Computed values

1. AlIrSr [P4/nmm]: r2SCAN meta-GGA quadrupole coupling size (Al) 1.64 MHz, highest NQR line (Al) 0.491 MHz
2. Ag3Ga8La3 [Immm]: r2SCAN meta-GGA electrons per atom (filled shells, Ga 4s) 1.1, band centre from the Fermi level (filled shells, Ga 4s) -6.72 eV, electrons per atom (filled shells, Ga 4p) 2.1, band centre from the Fermi level (filled shells, Ga 4p) -3.12 eV
3. Ba2F6Fe [I4/mmm]: SevenNet-0 (machine-learned potential) elastic constant C44 11.24 GPa, Poisson's ratio (Hill average) 0.359, longitudinal speed of sound in a polycrystal 3.630 km/s, transverse speed of sound in a polycrystal 1.703 km/s, elastic Debye temperature 224.8 K
4. Br2Ca2CuO2 [I4/mmm], at 300 K: r²SCAN+rVV10 lattice thermal conductivity within one 100 nm grain (a) 3.6 W/(m K), lattice thermal conductivity within one 100 nm grain (b) 3.6 W/(m K), lattice thermal conductivity within one 100 nm grain (c) 0.54 W/(m K)
5. Al4Mg3 [R-3m]: r2SCAN meta-GGA width of hyperbolic range 0.00 eV, mean interband ε2 from 800 to 2500 nm 59
6. NaRhGeO4 [Imma]: r2SCAN meta-GGA electron mass (along c) 0.67 m_e, electron mass (along a) 0.97 m_e, electron mass (along b) 1.1 m_e
7. Cu7AuAl16 [Fm-3m]: r2SCAN meta-GGA magnetic moment 0.00 μB per atom
8. TaNi2Ga contact on Si(110): r2SCAN meta-GGA interface energy 0.44 J/m²
9. CN4Si2 [Aea2], -1.2% uniaxial strain along [100]: GFN1-xTB (tight binding) volume 14.2 Å³ per atom
10. GeSiTe3 [P-31m]: r²SCAN+D4 bulk modulus 28 GPa
11. TiH2(101) (I4/mmm) grown on Ru(0001) (P6_3/mmc): r²SCAN+rVV10 work of separation 3.86 J/m², shortest distance across 1.83 Å, contact potential -1.01 eV
12. Cd2S2TeZn [Imm2]: Stillinger-Weber (force field) shear modulus (Hill average) 32.85 GPa, Young's modulus (Hill average) 84.27 GPa, Poisson's ratio (Hill average) 0.282, longitudinal speed of sound in a polycrystal 4.587 km/s, transverse speed of sound in a polycrystal 2.526 km/s, elastic Debye temperature 283.3 K
13. kermesite (antimony oxysulfide), at 300 K: r²SCAN+rVV10 lattice thermal conductivity (a) 1.4 W/(m K), lattice thermal conductivity (b) 4.3 W/(m K), lattice thermal conductivity (c) 1.1 W/(m K)
14. C12H14Cl2N2O8 [P-1], at 4.5 GPa: HISS calculated smallest direct gap 5.119 eV
15. La on InP(001): r2SCAN meta-GGA interface energy -3.93 J/m²
16. AlRhY4 [F-43m]: r2SCAN meta-GGA electrons outside the atoms per formula unit 0.21
17. Co3Mn(PO4)4 [Pm]: r²SCAN+U hole mass (along b) 0.69 m_e, hole mass (along a) 3.5 m_e
18. CaNbO3 [Pnma]: PBEsol+DMFT at 600 K, paramagnetic mass enhancement by DMFT 1.36, electronic heat capacity coefficient γ by DMFT, per formula unit 7.5 mJ/(mol K²), instantaneous local moment by DMFT 1.497 μB, lasting local moment by DMFT 0.28 μB, paramagnet's gap by DMFT 0.0 eV
19. Cd2CsNaSb2 [P-3m1]: r²SCAN+SOC density of states within about 0.4 eV of the Fermi level 0.074 states/eV per atom
20. AlGa2PS3 [Cm]: MACE-MPA-0 (machine-learned potential) formation energy -0.72 eV per atom
21. magnesium molybdate (MgMoO4) [Cmcm]: r2SCAN meta-GGA calculated least direct gap slope with log volume 0.37 eV, hydrostatic bulk modulus 61.0 GPa
22. Cs2CuSb [Cmcm], 121Sb Mössbauer spectrum: r²SCAN+rVV10 isomer shift against InSb (Sb) 1.27 mm/s, quadrupole coupling (Sb) 1.05 mm/s, field gradient Vzz (Sb) -2.39 ×10²¹ V/m², field gradient's asymmetry (Sb) 0.47
23. CaGaGeRh2 [P4/nmm]: r2SCAN meta-GGA formation energy -0.82 eV per atom
24. Ni2Si [Cmcm]: r2SCAN meta-GGA elastic constant (C11) 291 GPa, elastic constant (C12) 180 GPa, elastic constant (C13) 194 GPa, elastic constant (C22) 306 GPa, elastic constant (C23) 170 GPa, elastic constant (C33) 312 GPa